Q: What does DFT (r2SCAN) give for In$_2$PdLa$_2$ [C2/m]?
A: The hull distance is 84 meV/atom, the crystal binding energy relative to isolated atoms is 4.07 eV atom⁻¹, the density of states at the Fermi energy is 0.66 per eV per atom, the γ$_{bare}$ is 7.80 mJ/(mol K²) and the volumetric mass density is 7.03 g cm⁻³.

Task: estimate the PBEsol+DMFT result for Rh$_2$AlSc [Fm-3m].
Answer: linear specific heat coefficient γ 1.304 mJ/(mol K²)

Task: estimate the PBEsol+DMFT result for Ir$_3$VY$_2$ [R-3m].
Answer: linear specific heat coefficient γ 10.128 mJ/(mol K²)

Q: What does DFT (r2SCAN) give for La2AuZn16 [R3m]?
A: The hull distance is 5 meV/atom, the crystal binding energy relative to isolated atoms is 2.15 eV atom⁻¹, the density of states at the Fermi energy is 0.28 per eV per atom, the γ$_{bare}$ is 12.3 mJ/(mol K²), the volumetric mass density is 8.08 g cm⁻³ and the formation energy with SOC is -0.323 eV atom⁻¹.

Q: What does PBEsol+DMFT give for CoGe [Pnma]?
A: The linear specific heat coefficient γ is 5.368 mJ/(mol K²).

Task: estimate the DFT (r2SCAN) result for Li$_{11}$GeAs$_5$ [Cm].
Answer: hull distance 14 meV/atom, crystal binding energy relative to isolated atoms 2.81 eV atom⁻¹, density of states at the Fermi energy 0.02 per eV per atom, γ$_{bare}$ 0.9 mJ/(mol K²) and volumetric mass density 3.10 g cm⁻³

Task: estimate the PBEsol+DMFT result for La2Ni2Ag [Cmmm].
Answer: linear specific heat coefficient γ 11.365 mJ/(mol K²)

Q: What does DFT (r2SCAN) give for Am9O16 [P-1]?
A: The hull distance is 0.0 meV/atom, the crystal binding energy relative to isolated atoms is 5.83 eV atom⁻¹, the density of states at the Fermi energy is 0.48 per eV per atom, the γ$_{bare}$ is 28.0 mJ/(mol K²), the volumetric mass density is 11.19 g cm⁻³ and the formation energy with SOC is -3.292 eV atom⁻¹.

Q: What does PBEsol+DMFT give for Cu$_3$NiPt$_4$ [P4/mmm]?
A: The linear specific heat coefficient γ is 35.768 mJ/(mol K²).

Q: What does DFT (r2SCAN) give for Sc$_5$Si$_2$Sb [I4/mcm]?
A: The hull distance is 23 meV/atom, the crystal binding energy relative to isolated atoms is 4.84 eV atom⁻¹, the density of states at the Fermi energy is 0.72 per eV per atom, the γ$_{bare}$ is 13.60 mJ/(mol K²), the volumetric mass density is 4.03 g cm⁻³ and the formation energy with SOC is -0.840 eV atom⁻¹.

Task: estimate the DFT (r2SCAN) result for ZrY$_8$ [I4/mmm].
Answer: crystal binding energy relative to isolated atoms 4.19 eV atom⁻¹, density of states at the Fermi energy 1.01 per eV per atom, γ$_{bare}$ 21.51 mJ/(mol K²) and volumetric mass density 4.62 g cm⁻³

Q: What does DFT (r2SCAN) give for Pt2AuZn7 [P3m1]?
A: The hull distance is 89 meV/atom, the crystal binding energy relative to isolated atoms is 2.82 eV atom⁻¹, the density of states at the Fermi energy is 0.28 per eV per atom, the γ$_{bare}$ is 6.6 mJ/(mol K²), the volumetric mass density is 10.66 g cm⁻³ and the formation energy with SOC is -0.300 eV atom⁻¹.

Q: What does DFT (r2SCAN) give for Fe4NiPd3 [C2/m]?
A: The hull distance is 80 meV/atom, the crystal binding energy relative to isolated atoms is 4.49 eV atom⁻¹, the density of states at the Fermi energy is 0.67 per eV per atom, the γ$_{bare}$ is 12.56 mJ/(mol K²) and the volumetric mass density is 9.51 g cm⁻³.

Task: estimate the DFT (r2SCAN) result for Mg2Co5ZnB2 [P4/mbm].
Answer: hull distance 52 meV/atom, crystal binding energy relative to isolated atoms 4.19 eV atom⁻¹, density of states at the Fermi energy 0.39 per eV per atom, γ$_{bare}$ 9.1 mJ/(mol K²) and volumetric mass density 6.63 g cm⁻³

Task: estimate the DFT (r2SCAN) result for CuAg3Zn12 [P4/mmm].
Answer: hull distance 45 meV/atom, crystal binding energy relative to isolated atoms 1.89 eV atom⁻¹, density of states at the Fermi energy 0.25 per eV per atom, γ$_{bare}$ 9.3 mJ/(mol K²) and volumetric mass density 8.47 g cm⁻³

Q: What does DFT (r2SCAN) give for MnLaAs$_2$ [I4/mmm]?
A: The hull distance is 86 meV/atom, the crystal binding energy relative to isolated atoms is 4.28 eV atom⁻¹, the density of states at the Fermi energy is 0.68 per eV per atom, the γ$_{bare}$ is 6.44 mJ/(mol K²) and the volumetric mass density is 6.40 g cm⁻³.